Simulation summary

Task: estimate the r2SCAN with HSE06 band edges result for a fluorine dopant on a sulfur site in Ga2Ag2SeS3 in C2, No. 5 (direct coordinates 0.25 0.23 0.29, Wyckoff symbol 4c).
Answer: zero phonon line (hole capture at charge -1) 1.24 eV, relaxation energy (hole capture at charge -1) 0.39 eV, mean phonon energy (hole capture at charge -1) 21 meV, lower bound on the Huang Rhys factor (hole capture at charge -1) 18.3, classical barrier to nonradiative capture (hole capture at charge -1) 0.46 eV and emission peak if radiative (hole capture at charge -1) 0.85 eV

Task: estimate the r2SCAN meta-GGA result for Mg2SnGeN4 in Pmn21.
Answer: bulk modulus 148 GPa